First-principles data

DFT-r2SCAN predicts that Li2MnSiO4 (space group Pmn21) has a volume of the conventional unit cell of 166.9 Å³ and a number of formula units Z of 2.